Task: estimate the HSE06 hybrid DFT result for AgCuBa (space group No. 38).
Answer: unit cell volume 170.1 Å³, number of atoms in the cell 6 and volume per atom 28.35 Å³

Q: What does r2SCAN meta-GGA give for HfZnAc2O6 (space group No. 87)?
A: The unit cell volume is 274.6 Å³ and the number of formula units Z is 2.

Task: estimate the r2SCAN meta-GGA result for HfTi4N5 (space group P63/mmc).
Answer: unit cell volume 198.0 Å³ and number of formula units Z 2

Q: What does DFT (PBEsol) give for AuCoHf2 (space group No. 11)?
A: The unit cell volume is 139.6 Å³, the number of atoms in the cell is 8 and the volume per atom is 17.45 Å³.

Q: What does PBE+D3(BJ) give for GaInTe2 (space group No. 164)?
A: The unit cell volume is 260.7 Å³, the number of formula units Z is 2 and the volume per atom is 32.58 Å³.

Task: estimate the PET-MAD-S 1.6 (machine-learned potential) result for h-Al2Ti.
Answer: unit cell volume (Z = 4) 188.5 Å³

Q: What does PET-OMATPES (a learned potential that was trained on r²SCAN), at its own relaxed structure and not DFT's give for Mo2Hf (space group No. 227)?
A: The unit cell volume is 430.6 Å³, the number of atoms in the cell is 24 and the volume per atom is 17.94 Å³.

Q: What does r²SCAN+rVV10 give for Mn2LiI6 (space group No. 162)?
A: The unit cell volume is 291.9 Å³ and the number of atoms in the cell is 9.

Task: estimate the HSEsol result for GaW2C (space group No. 8).
Answer: unit cell volume 102.9 Å³ and number of formula units Z 2

Task: estimate the r2SCAN meta-GGA result for Cu6Ti2Sc (space group No. 166).
Answer: unit cell volume (hexagonal axes) 369.4 Å³ and number of atoms in the cell 27

Task: estimate the r2SCAN meta-GGA result for CaMg3Pd (space group Cmmm).
Answer: unit cell volume (Z = 4) 466.0 Å³

Q: What does SevenNet-l3i5 (machine-learned potential) give for RhPdYMg (space group No. 216)?
A: The unit cell volume (16 atoms) is 298.2 Å³ and the volume per atom is 18.64 Å³.

Task: estimate the r²SCAN+rVV10 result for Mg2Zn5Al2O14H14Br4Cl2F4 (space group P-1).
Answer: unit cell volume 581.4 Å³ and number of formula units Z 1

Q: What does DFT (PBEsol) give for InLa2Si2 (space group No. 71)?
A: The unit cell volume (Z = 2) is 242.4 Å³ and the volume per atom is 24.24 Å³.

Q: What does DFT (PBEsol) give for Ga3Co2Ni (space group No. 123)?
A: The unit cell volume (6 atoms) is 69.62 Å³.

Q: What does DFT (PBEsol) give for AlGaInAs3 (space group No. 44)?
A: The unit cell volume is 294.1 Å³ and the number of formula units Z is 2.